Simulation summary

* HoAuIn (P-62m, hexagonal): r²SCAN Fermi-level DOS projected onto Ho 5d orbitals (per eV per Ho atom) 0.49, Fermi-level DOS projected onto Au 5d orbitals (per eV per Au atom) 0.054, Fermi-level DOS projected onto In 5s orbitals (per eV per In atom) 0.023, Fermi-level DOS projected onto In 5p orbitals (per eV per In atom) 0.26
* ScTa2B6 (P6/mmm): r²SCAN Drude plasma energy ħΩ_p 6.53 eV, root-mean-square Fermi velocity 8.85 ×10⁵ m/s, λ × ρ<sub>0</sub> 10.4 ×10⁻¹⁶ Ω m², ħω_p,min 6.40 eV, largest principal value of ω<sub>p</sub> 6.60 eV, ρλ product along the best axis 10.4 ×10⁻¹⁶ Ω m²
* Y2Bi2O7 (Fd-3m): r²SCAN ħω_p (intraband, unscreened) 1.31 eV, lowest plasmon frequency 0.78 eV, transparency window width above the plasmon energy 1.36 eV, absorptance averaged over the solar spectrum in the opaque limit 81 %, visible transmittance T<sub>vis</sub> at a film thickness of 10 nm 77 %, average interband ε₂ between 800 and 2500 nm 0.11
* KTl<sub>2</sub>VF<sub>6</sub> (P2<sub>1</sub>/c, monoclinic): r2SCAN+U CBM effective mass 44.00 m₀
* (100)-oriented Rh<sub>3</sub>In surface (I4/mmm, tetragonal), 3.9 Å film: GGA-PBEsol calculated band-gap energy 0.00 eV
* Ti<sub>2</sub>Au<sub>4</sub>Ni<sub>2</sub>B (I4/mmm, tetragonal): HSE formation energy per atom -0.03 eV/atom
* AlCrS<sub>3</sub> (Cmc2<sub>1</sub>, orthorhombic): r2SCAN+rVV10 K/G 1.81, longitudinal speed of sound 5.18 km s⁻¹, transverse wave speed c<sub>T</sub> 2.92 km s⁻¹, average sound velocity 3.25 km s⁻¹, Debye temperature 360 K, theoretical minimum κ<sub>L</sub> 0.85 W/m-K
* (011)-oriented MnP-type PtGe surface: RPBE RPBE adsorption energy of H -0.03 eV, RPBE adsorption energy of O 1.22 eV, RPBE adsorption energy difference E<sub>ads</sub>(H) − E<sub>ads</sub>(O) -1.25 eV
* CH<sub>8</sub>N<sub>4</sub>O<sub>4</sub>S (P-1, triclinic), at 2 GPa: optB88-vdW CBM effective mass 4.24 m₀
* GdHoCu<sub>2</sub>O<sub>2</sub>Se<sub>2</sub> (P4mm, tetragonal): HSE (remark: 4f levels left out) calculated smallest direct gap 2.39 eV
* (NH4)2Fe(SO4)2·6H2O (P21/c): r2SCAN+U+rVV10 electron effective mass along [101] 1.7 m₀, m<sub>e</sub>* along b 1.7 m₀, electron effective mass along an axis tilted 21 degrees from [10−1] 1.8 m₀
* La6Ge2AsTe3 (P-1), neutral La vacancy (next to 2 As, 1 Ge and 3 Te), 36-atom cell, from the pure elements: HSE (remark: doubtful: it includes the strain energy of another functional's geometry) E<sub>form</sub> 4.33 eV
* (101)-oriented Ti<sub>2</sub>Mn<sub>2</sub>CoIrSi<sub>2</sub> surface (P-4m2, tetragonal), top layer 2 Ti, then CoIr, from the bulk band edges: r²SCAN E<sub>vac</sub> − E<sub>VBM</sub> 3.25 eV
* Sr<sub>2</sub>LaGe<sub>6</sub> (P6/mmm, hexagonal): r²SCAN dip position in the reflection spectrum 700 nm, R<sub>min</sub> at the reflectivity dip 51 %
* Ca(HSeO3)2·H2O (P-1): r²SCAN band center of the strongest IR absorption 2449 1/cm, IR intensity of the most intense mode 3884 km/mol, sum of infrared (IR) band intensities 13918 km/mol, frequency of the highest polar LO mode 3493 1/cm
* layered perovskite Sr<sub>2</sub>TiO<sub>4</sub>: GGA-PBEsol ε(0) 59.2; vs observed: static permittivity = 37 (ceramic, microwave frequency)
* Ca<sub>6</sub>N<sub>2</sub>Te<sub>3</sub> (R-3c, rhombohedral): r2SCAN+rVV10 formation energy relative to the convex hull 0.0 meV/atom, atomization energy per atom 4.34 eV/atom, mass density 4.00 g/cm3, SOC-corrected formation energy -1.576 eV/atom
* MgLaPd<sub>2</sub>Al (I-4m2, tetragonal): optB88-vdW mean atomic volume 20.7 Å^3/atom
* Ca2PdH4 (I4/mmm): DSH calculated band-gap energy 0.71 eV
* Nb<sub>4</sub>Co<sub>3</sub>PtGe<sub>4</sub> (Pm, monoclinic): SevenNet-l3i5 (machine-learned potential) polycrystalline shear modulus in the Voigt-Reuss-Hill approximation 65.30 GPa, modulus of elasticity (Hill average) 176.2 GPa, ω<sub>max</sub>(Γ) of the simulation cell 294.0 1/cm, energy relative to the composition-weighted average of NbCoGe and NbPtGe in their Pnma forms 4.533 meV/atom, Poisson's ratio ν<sub>H</sub> in the Hill approximation 0.349, longitudinal wave velocity of the polycrystalline aggregate 5.398 km s⁻¹
* ScTe3 (Cmcm), sheet, 2 layers: N12-SX work function φ 4.50 eV
* Na<sub>2</sub>S<sub>4</sub>O<sub>6</sub>·2H<sub>2</sub>O (C2, monoclinic): r2SCAN+rVV10 mean atomic volume 12.8 Å^3/atom
* SnCdSe<sub>2</sub> (P-4m2, tetragonal): CAM-B3LYP calculated minimum vertical band gap 3.366 eV
* Cu<sub>2</sub>VO<sub>3</sub>(AsO<sub>4</sub>) (Cc, monoclinic): r2SCAN+U shear modulus 29 GPa, Young's modulus 79 GPa
* Ba<sub>2</sub>Mg<sub>5</sub>Ag<sub>5</sub> (Pmmm, orthorhombic): SevenNet-0 (machine-learned potential) B<sub>0</sub> 41 GPa
* Sc<sub>3</sub>Ir<sub>2</sub>Co (P-3m1, trigonal), neutral Ir vacancy (VIr) (site 1 of 3), 36-atom cell: r2SCAN+rVV10 density of states within about 0.4 eV of the Fermi energy 0.455 states/eV per atom, near-E<sub>F</sub> spin polarization -5.64 %, total magnetic moment per cell 1.913 Bohr magnetons, largest atomic spin magnetic moment 1.247 Bohr magnetons
* K<sub>2</sub>PbIn<sub>2</sub>O<sub>6</sub> (C2/m, monoclinic): r²SCAN shear modulus 39 GPa, Young's modulus 100 GPa
* SrBi2IrO6 (P21/c): r²SCAN second-order elastic constant C<sub>11</sub> 178 GPa, second-order elastic constant C<sub>12</sub> 59.3 GPa, second-order elastic constant C<sub>13</sub> 41.4 GPa, second-order elastic constant C<sub>22</sub> 161 GPa, second-order elastic constant C<sub>23</sub> 38.4 GPa, second-order elastic constant C<sub>33</sub> 117 GPa
* Ca<sub>2</sub>MgBi<sub>2</sub> (Ibam, orthorhombic): r2SCAN+rVV10 formation energy relative to the convex hull 51 meV/atom, atomization energy per atom 3.12 eV/atom, mass density 5.46 g/cm3, SOC-corrected formation energy -0.823 eV/atom
* KB<sub>3</sub>O<sub>5</sub> (P2<sub>1</sub>/c, monoclinic): PET-OMat (a learned potential that was trained on PBE), at its own relaxed structure and not DFT's formation energy per atom -2.42 eV/atom; vs observed: K2B6O10 (phase not stated): formation enthalpy = -1107.4 kcal/mol, or -2.6679 eV/atom (polycrystal, 298 K, solution calorimetry)
* C4H12CdI2N4O4 (Fdd2): MACE-MPA-0+D3(BJ) (machine-learned potential) formation energy per atom -0.69 eV/atom
* V3PdPt12 (P4/mmm): r²SCAN nearest-neighbour V–Pt distance 2.66 Å, distance between nearest platinum atoms 2.73 Å, nearest-neighbour Pd–Pt distance 2.75 Å